| Formula | Symmetry | Case | Theory | E_vac − E_CBM [eV] |
|---|---|---|---|---|
| (10-11) Tl2Pb(SeO4)2 surface | R-3m | terminated by half a layer of Pb over Tl, from the bulk band edges | r2SCAN+rVV10 | 2.37 |
| (001) alpha-silver metavanadate surface | - | 10.6 Å thick film | r2SCAN+D3(BJ) | 4.85 |